Simulation summary

1. monoclinic AlLiGeSiN4 (Pc): r2SCAN unit-cell volume 163.5 Å³, number of atoms in the cell 16
2. monoclinic MnMg2B6 (C2/m): SevenNet-0 (machine-learned potential) unit cell volume 150.5 Å³, number of atoms in the cell 18
3. tetragonal Ga3Co (P4_2/mnm): SevenNet-l3i5 (machine-learned potential) unit cell volume 256.0 Å³, number of atoms in the cell 16
4. tetragonal Li4SeS (P4/mmm): MACE-MPA-0 (machine-learned potential) unit-cell volume 102.2 Å³, number of atoms in the cell 6
5. orthorhombic AlGa2As3 (Pmm2): r2SCAN unit cell volume (12 atoms) 273.6 Å³
6. tetragonal YbRb2Cl4 (I4/mmm): rMS-RPBEl unit cell volume (14 atoms) 504.0 Å³
7. cubic Ga6Hf2C (Fm-3m): PBEsol cell volume V (36 atoms) 572.0 Å³
8. rhombohedral ZnHgSe2 (R3m): optB88-vdW conventional cell volume (hexagonal axes, 12 atoms) 327.8 Å³
9. orthorhombic Al3Hf2 (Fdd2): r2SCAN conventional cell volume (40 atoms) 718.0 Å³
10. B2 ScCu (Pm-3m): PET-OMAD-S (machine-learned potential) conventional cell volume 33.06 Å³, number of atoms in the cell 2
11. AlB2-type scandium diboride (P6/mmm): r2SCAN cell volume V 30.21 Å³, number of formula units Z 1
12. triclinic Ga2Si2O7 (P-1): r2SCAN unit cell volume 120.9 Å³, number of atoms in the cell 11
13. tetragonal Sn2CaSrO6 (P4/mmm): rigid-ion Morse (force field) volume of the unit cell 132.0 Å³, number of formula units Z 1
14. rhombohedral zirconium(IV) telluride (R-3m): rVV10 unit cell volume (hexagonal axes) 291.3 Å³, number of formula units Z 3
15. rutile niobium(IV) oxide (P4_2/mnm): MACE-MPA-0 (machine-learned potential) unit-cell volume (6 atoms) 73.36 Å³
16. orthorhombic InAu2Ba2 (Immm): r2SCAN cell volume (10 atoms) 308.8 Å³
17. rhombohedral LuLa5O9 (R3): PBEsol volume of the conventional unit cell (hexagonal axes, Z = 3) 692.7 Å³
18. tetragonal AlTaN (P4/nmm): HISS+SOC volume of the conventional unit cell 79.23 Å³, number of formula units Z 2
19. Y6CdIn5 (Cmmm): r2SCAN volume of the unit cell (24 atoms) 633.2 Å³, volume per atom 26.38 Å³
20. triclinic SnTiZrS6 (P1): r²SCAN+D3(BJ) volume of the unit cell 196.5 Å³, number of formula units Z 1
21. tetragonal Sn4Ag (P4/nbm): r2SCAN unit cell volume 258.6 Å³, number of formula units Z 2
22. orthorhombic WSnO5 (Amm2): rMS-RPBEl volume of the conventional unit cell (14 atoms) 201.3 Å³
23. hexagonal Ru3Cr (P6_3/mmc): LDA unit cell volume 101.2 Å³, number of formula units Z 2
24. tetragonal La4GeTe3 (I4/mmm): r²SCAN+rVV10 unit cell volume 529.3 Å³, number of atoms in the cell 16, volume per atom 33.08 Å³